* rhombohedral BiCuO₃ (No. 167): SevenNet-l3i5 (machine-learned potential) unit cell volume (hexagonal axes) 418.1 Å³, number of formula units Z 6
* trigonal Ba₃Fe₂NbS₉ (No. 164): r²SCAN unit cell volume 333.6 Å³, number of atoms in the cell 15
* triclinic Ta₃Ti₂W (No. 2): r²SCAN unit cell volume 207.6 Å³, number of formula units Z 2
* orthorhombic ordered Zr₀.₅Ti₃.₅CN (No. 44): OFR2 unit cell volume 313.7 Å³, number of atoms in the cell 24, volume per atom 13.07 Å³
* orthorhombic K₂LiNaTe₄Zn₂ (No. 21): PBEsol+D3 unit cell volume 561.7 Å³, number of formula units Z 2
* tetragonal uranium disilicide (No. 141): optB88-vdW unit cell volume 220.2 Å³, number of atoms in the cell 12
* monoclinic AlAs₂Ga (No. 10): GGA-PBEsol unit cell volume 187.3 Å³, number of formula units Z 2
* rhombohedral Al₂Ga₂N₅Sc (No. 160): GGA-PBEsol unit cell volume (hexagonal axes) 346.7 Å³, number of formula units Z 3, volume per atom 11.56 Å³